We ran DFT (PBEsol) on BaBe2P2 in I4/mmm and found that its elastic constant C44 is 50.05 GPa, its Poisson's ratio (Hill average) is 0.212, its longitudinal speed of sound in a polycrystal is 5.824 km/s, its transverse speed of sound in a polycrystal is 3.521 km/s and its elastic Debye temperature is 447.0 K.
When SrCu2Te2 in I4/mmm is calculated with HSE12s+SOC (remark: doubtful: the cell is unstable against strain in DFT), the elastic constant C44 is 2.55 GPa and the Poisson's ratio (Hill average) is 0.392.
We ran PET-OMAD-S (machine-learned potential) on Sr4CaCu in P4/mmm and found that its elastic constant C44 is 10.77 GPa, its Poisson's ratio (Hill average) is 0.265, its longitudinal speed of sound in a polycrystal is 3.022 km/s, its transverse speed of sound in a polycrystal is 1.710 km/s and its elastic Debye temperature is 165.1 K.
We ran SevenNet-l3i5 (machine-learned potential) on Al6GaN3As4 in R3m and found that its elastic constant C44 is 26.35 GPa, its Poisson's ratio (Hill average) is 0.343, its Vickers hardness (empirical estimate) is 4.353 GPa, its longitudinal speed of sound in a polycrystal is 5.516 km/s, its transverse speed of sound in a polycrystal is 2.698 km/s and its elastic Debye temperature is 349.7 K.
We ran PET-OMat-S (machine-learned potential) on In2B2PSb3 in P-4m2 and found that its elastic constant C44 is 37.16 GPa, its Poisson's ratio (Hill average) is 0.300, its Vickers hardness (empirical estimate) is 4.443 GPa, its longitudinal speed of sound in a polycrystal is 4.308 km/s, its transverse speed of sound in a polycrystal is 2.304 km/s and its elastic Debye temperature is 264.7 K.
When CoPtSi in F-43m is calculated with DFT (PBEsol), the elastic constant C44 is 60.58 GPa, the Poisson's ratio (Hill average) is 0.342, the longitudinal speed of sound in a polycrystal is 5.316 km/s, the transverse speed of sound in a polycrystal is 2.608 km/s and the elastic Debye temperature is 366.3 K.
We ran SevenNet-l3i5 (machine-learned potential) on NaRuF6 in R-3 (remark: doubtful: it relaxed to a cell whose proportions differ from the given one's by over 8%) and found that its elastic constant C44 is 10.95 GPa, its Poisson's ratio (Hill average) is 0.002, its longitudinal speed of sound in a polycrystal is 2.147 km/s, its transverse speed of sound in a polycrystal is 1.517 km/s and its elastic Debye temperature is 190.2 K.
We ran PET-MAD-S 1.6+D3(BJ) (machine-learned potential) on AlB4N5 in I-4m2 and found that its elastic constant C44 is 304.8 GPa, its Poisson's ratio (Hill average) is 0.164, its Vickers hardness (empirical estimate) is 41.93 GPa, its longitudinal speed of sound in a polycrystal is 14.02 km/s, its transverse speed of sound in a polycrystal is 8.888 km/s and its elastic Debye temperature is 1549 K.
We ran EAM (force field) on WPd2Pt in I4/mmm and found that its elastic constant C44 is 53.51 GPa, its Poisson's ratio (Hill average) is 0.433, its longitudinal speed of sound in a polycrystal is 3.985 km/s, its transverse speed of sound in a polycrystal is 1.372 km/s and its elastic Debye temperature is 185.2 K.
When Si3Ge2Sn in P3m1 is calculated with DFT (PBEsol), the elastic constant C44 is 40.89 GPa, the Poisson's ratio (Hill average) is 0.250, the Vickers hardness (empirical estimate) is 6.408 GPa, the longitudinal speed of sound in a polycrystal is 5.524 km/s, the transverse speed of sound in a polycrystal is 3.187 km/s and the elastic Debye temperature is 370.1 K.
When Nb6WPt in I4/mmm is calculated with PET-OMAD-S (machine-learned potential), the elastic constant C44 is 52.92 GPa, the Poisson's ratio (Hill average) is 0.364, the longitudinal speed of sound in a polycrystal is 4.715 km/s, the transverse speed of sound in a polycrystal is 2.179 km/s and the elastic Debye temperature is 284.5 K.
When CrGe4 in Im-3m is calculated with HSE06 hybrid DFT, the elastic constant C44 is 46.73 GPa, the largest spin moment on one atom is 2.783 μB, the Poisson's ratio (Hill average) is 0.251, the longitudinal speed of sound in a polycrystal is 4.502 km/s, the transverse speed of sound in a polycrystal is 2.596 km/s and the elastic Debye temperature is 323.5 K.
We ran DFT (PBEsol) on tetragonal PdO in P42/mmc and found that its elastic constant C44 is 28.01 GPa, its Poisson's ratio (Hill average) is 0.408, its longitudinal speed of sound in a polycrystal is 5.287 km/s, its transverse speed of sound in a polycrystal is 2.081 km/s and its elastic Debye temperature is 304.2 K.
When GaAl7N4As4 in R3m is calculated with PET-OMAD-S (machine-learned potential), the elastic constant C44 is 14.21 GPa, the Poisson's ratio (Hill average) is 0.385, the Vickers hardness (empirical estimate) is 3.763 GPa, the longitudinal speed of sound in a polycrystal is 5.774 km/s, the transverse speed of sound in a polycrystal is 2.494 km/s and the elastic Debye temperature is 333.5 K.
When CdIn2SnN4 in I-42m is calculated with PET-OMat-S (machine-learned potential), the elastic constant C44 is 75.65 GPa, the Poisson's ratio (Hill average) is 0.305, the longitudinal speed of sound in a polycrystal is 5.310 km/s, the transverse speed of sound in a polycrystal is 2.813 km/s and the elastic Debye temperature is 370.6 K.
We ran PET-OMat-S (machine-learned potential) on Hf4AgIn3 in I4/mmm and found that its elastic constant C44 is 69.98 GPa, its Poisson's ratio (Hill average) is 0.332, its longitudinal speed of sound in a polycrystal is 3.616 km/s, its transverse speed of sound in a polycrystal is 1.815 km/s and its elastic Debye temperature is 219.3 K.
When TaCr in Pm-3m is calculated with DFT-LDA, the elastic constant C44 is 51.10 GPa, the Poisson's ratio (Hill average) is 0.365, the longitudinal speed of sound in a polycrystal is 5.027 km/s, the transverse speed of sound in a polycrystal is 2.316 km/s and the elastic Debye temperature is 322.4 K.
We ran r2SCAN meta-GGA on Al2Te5 in I4/m and found that its elastic constant C44 is 17.23 GPa, its Poisson's ratio (Hill average) is 0.066, its longitudinal speed of sound in a polycrystal is 2.763 km/s, its transverse speed of sound in a polycrystal is 1.883 km/s and its elastic Debye temperature is 190.2 K.
When Cd2Hg4STe5 in P3m1 is calculated with Stillinger-Weber (force field), the elastic constant C44 is 15.41 GPa, the Poisson's ratio (Hill average) is 0.331, the longitudinal speed of sound in a polycrystal is 3.068 km/s, the transverse speed of sound in a polycrystal is 1.541 km/s and the elastic Debye temperature is 161.8 K.
We ran MACE-MPA-0 (machine-learned potential) on ScGa2AlN4 in I-4 and found that its elastic constant C44 is 113.5 GPa, its Poisson's ratio (Hill average) is 0.286, its longitudinal speed of sound in a polycrystal is 7.573 km/s, its transverse speed of sound in a polycrystal is 4.149 km/s and its elastic Debye temperature is 601.2 K.
We ran r2SCAN meta-GGA on Fe5Al4Ge in P4/mmm (remark: doubtful) and found that its elastic constant C44 is 127.1 GPa, its Poisson's ratio (Hill average) is 0.270, its longitudinal speed of sound in a polycrystal is 6.190 km/s, its transverse speed of sound in a polycrystal is 3.475 km/s and its elastic Debye temperature is 503.6 K.
When CuHg2GaSe4 in I-42m is calculated with PET-OMat-S (machine-learned potential), the elastic constant C44 is 28.19 GPa, the Poisson's ratio (Hill average) is 0.326, the longitudinal speed of sound in a polycrystal is 3.378 km/s, the transverse speed of sound in a polycrystal is 1.717 km/s and the elastic Debye temperature is 192.2 K.
We ran DFT (PBEsol) on Zr2MoRh in Fm-3m and found that its elastic constant C44 is 56.67 GPa, its Drude plasma energy (mean over directions) is 5.069 eV, its resistivity times mean free path, ρλ (mean over directions) is 9.785 10⁻¹⁶ Ω m², its Poisson's ratio (Hill average) is 0.316, its longitudinal speed of sound in a polycrystal is 5.484 km/s and its transverse speed of sound in a polycrystal is 2.843 km/s.
When Cs2HgSnSe4 in I-4 is calculated with DFT (PBEsol), the elastic constant C44 is 6.43 GPa.
We ran PET-OMat-S (machine-learned potential) on Y5CoAu4 in P4/mmm and found that its elastic constant C44 is 32.12 GPa, its Poisson's ratio (Hill average) is 0.350, its longitudinal speed of sound in a polycrystal is 3.548 km/s, its transverse speed of sound in a polycrystal is 1.702 km/s and its elastic Debye temperature is 201.9 K.
When Zr3Mn2Pd in P4/mmm is calculated with SevenNet-0 (machine-learned potential), the elastic constant C44 is 40.41 GPa, the Poisson's ratio (Hill average) is 0.399, the longitudinal speed of sound in a polycrystal is 5.350 km/s, the transverse speed of sound in a polycrystal is 2.196 km/s and the elastic Debye temperature is 287.4 K.
When RuNi3Al4 in P4/mmm is calculated with PET-OMat-S (machine-learned potential), the elastic constant C44 is 109.3 GPa, the Poisson's ratio (Hill average) is 0.286, the longitudinal speed of sound in a polycrystal is 6.534 km/s, the transverse speed of sound in a polycrystal is 3.577 km/s and the elastic Debye temperature is 512.2 K.
We ran GFN1-xTB (tight binding) on ordered AlP0.5As0.25Sb0.25 in I-4 and found that its elastic constant C44 is 43.71 GPa, its Poisson's ratio (Hill average) is 0.307, its Vickers hardness (empirical estimate) is 4.751 GPa, its longitudinal speed of sound in a polycrystal is 5.734 km/s, its transverse speed of sound in a polycrystal is 3.024 km/s and its elastic Debye temperature is 358.6 K.
When ZrFeRhIn in F-43m is calculated with r2SCAN meta-GGA, the elastic constant C44 is 102.5 GPa, the Poisson's ratio (Hill average) is 0.274, the longitudinal speed of sound in a polycrystal is 5.679 km/s, the transverse speed of sound in a polycrystal is 3.171 km/s and the elastic Debye temperature is 416.6 K.
When Co4Ni3Ag in P-4m2 is calculated with EAM (force field), the elastic constant C44 is 78.60 GPa, the Poisson's ratio (Hill average) is 0.340, the longitudinal speed of sound in a polycrystal is 4.904 km/s, the transverse speed of sound in a polycrystal is 2.415 km/s and the elastic Debye temperature is 352.8 K.
We ran r2SCAN+D3(BJ) on Sb4Se3 in R-3m and found that its elastic constant C44 is 25.70 GPa and its Poisson's ratio (Hill average) is 0.252.
When YTiRu2 in P4/mmm is calculated with PET-OMat-S (machine-learned potential), the elastic constant C44 is 44.08 GPa, the Poisson's ratio (Hill average) is 0.329, the longitudinal speed of sound in a polycrystal is 5.156 km/s, the transverse speed of sound in a polycrystal is 2.604 km/s and the elastic Debye temperature is 337.7 K.